First-principles data

r2SCAN0 run on CaSnO3 (Cmcm), -2% uniaxial strain along [100] finished: theoretical direct band gap = 5.719 eV